First-principles data

Rb4AgI5 in I4, #79 was studied in r2SCAN+rVV10, where its distance between the nearest silver and iodine atoms equals 2.88 angstrom and its distance between the nearest rubidium and iodine atoms equals 3.49 angstrom.
Within r2SCAN+rVV10, Ba2MgAg3Sb4 in P-4m2 is found to have a distance between the nearest silver and antimony atoms of 2.74 angstrom, a distance between the nearest magnesium and antimony atoms of 2.90 angstrom and a distance between the nearest barium and silver atoms of 3.66 angstrom.
Within r2SCAN, La2Sc2Mg15 in R-3m, #166 is found to have a distance between nearest magnesium atoms of 2.98 angstrom, a distance between nearest scandium atoms of 2.99 angstrom and a distance between the nearest lanthanum and scandium atoms of 3.55 angstrom.
Within r2SCAN, BaCuSF in P4/nmm, #129 is found to have a distance between the nearest copper and sulfur atoms of 2.42 angstrom and a distance between the nearest barium and fluorine atoms of 2.61 angstrom.
Within r2SCAN, Ca2LaPt2 in P2_1/m, #11 is found to have a distance between the nearest calcium and platinum atoms of 2.90 angstrom, a distance between nearest platinum atoms of 2.92 angstrom and a distance between the nearest lanthanum and platinum atoms of 2.99 angstrom.
Bi4VTe7 in P-3m1, #164 was studied in r2SCAN+rVV10, where its distance between the nearest vanadium and tellurium atoms equals 2.90 angstrom and its distance between the nearest bismuth and tellurium atoms equals 3.04 angstrom.
Rh6In5Al in Cmmm was studied in r2SCAN, where its distance between the nearest rhodium and aluminum atoms equals 2.66 angstrom and its distance between the nearest rhodium and indium atoms equals 2.71 angstrom.
Ag6SeS2 in C2/m was studied in r2SCAN, where its distance between the nearest silver and sulfur atoms equals 2.46 angstrom and its distance between the nearest silver and selenium atoms equals 2.55 angstrom.
Within r2SCAN, La2ZnP4 in P-4m2, #115 is found to have a distance between the nearest zinc and phosphorus atoms of 2.41 angstrom, a distance between nearest phosphorus atoms of 2.72 angstrom and a distance between the nearest lanthanum and phosphorus atoms of 2.98 angstrom.
Within r2SCAN+U+rVV10, Cu2AuCl6 in C2/c, #15 is found to have a distance between the nearest copper and chlorine atoms of 2.21 angstrom and a distance between the nearest gold and chlorine atoms of 2.31 angstrom.
Y2PtSi2 in C2/m, #12 was studied in r2SCAN, where its distance between the nearest platinum and silicon atoms equals 2.47 angstrom, its distance between nearest silicon atoms equals 2.47 angstrom and its distance between the nearest yttrium and silicon atoms equals 2.98 angstrom.
W3Cr2 in P4/mmm, #123 was studied in r2SCAN, where its distance between the nearest tungsten and chromium atoms equals 2.62 angstrom and its distance between nearest tungsten atoms equals 2.70 angstrom.